Calculated properties

Task: estimate the SevenNet-0 (machine-learned potential) result for TiGeSi in Fdd2.
Answer: cell volume V 363.4 Å³ and number of formula units Z 8

Task: estimate the HISS result for Ti2Ag3 in I4/mmm.
Answer: unit cell volume (Z = 2) 178.8 Å³

Q: What does DFT-r2SCAN give for Al3 As2 Ga3 Sb4 in Cm?
A: The unit cell volume (Z = 2) is 645.8 Å³.

Q: What does BLYP give for intermetallic NiAgCu2In2 in P3m1?
A: The conventional cell volume is 103.3 Å³ and the number of formula units Z is 1.

Q: What does DFT-PBEsol give for Sr2ScVO6 (strontium scandium vanadium oxide) in C2/m?
A: The unit cell volume is 240.2 Å³, the number of formula units Z is 2 and the volume per atom is 12.01 Å³.

Q: What does MACE-MPA-0 (machine-learned potential) give for BaMg2Zn in R3m?
A: The unit cell volume (hexagonal axes, Z = 3) is 377.7 Å³ and the volume per atom is 31.48 Å³.

Task: estimate the DFT-PBEsol result for intermetallic Ni4In5Sn3 in P-43m.
Answer: cell volume 230.7 Å³ and number of formula units Z 1

Task: estimate the r²SCAN+rVV10 result for C4 Cl4 S3 in P-1.
Answer: conventional cell volume 448.0 Å³ and number of formula units Z 2

Q: What does DFT-PBEsol give for RbAuSe (rubidium gold selenide) in Cmcm?
A: The volume of the unit cell (Z = 4) is 382.9 Å³.

Task: estimate the DFT-r2SCAN result for Mg4Ga2Bi in I-4m2.
Answer: unit cell volume (Z = 4) 643.7 Å³ and volume per atom 22.99 Å³

Q: What does sX-LDA give for Cs2PdH2 (cesium palladium hydride) in I4/mmm?
A: The volume of the conventional unit cell is 246.4 Å³, the number of atoms in the cell is 10 and the volume per atom is 24.64 Å³.

Q: What does DFT (LDA) give for GeTe3 in P4/mmm?
A: The volume of the unit cell (4 atoms) is 112.4 Å³.

Q: What does DFT-PBEsol give for As1 Nb1 Si1 in P4/nmm?
A: The cell volume (6 atoms) is 95.08 Å³ and the volume per atom is 15.85 Å³.

Task: estimate the AM05 result for CsInCl3 (cesium indium chloride) in I4/m (remark: it relaxed far from the starting structure).
Answer: cell volume V (100 atoms) 3364 Å³ and volume per atom 33.64 Å³

Q: What does r²SCAN+rVV10 give for Pd2NiSi4 (palladium nickel silicide) in R-3m?
A: The unit-cell volume (hexagonal axes) is 308.3 Å³ and the number of formula units Z is 3.

Q: What does DFT-r2SCAN give for intermetallic Fe5Pt in Cmmm?
A: The volume of the unit cell (12 atoms) is 150.6 Å³.